## EuCa4O5 (P4/nmm, tetragonal), species: O2
r2SCAN meta-GGA results
energy to give off O2: 12.12 eV per molecule
mass that the first step gives off as O2: 4.1 %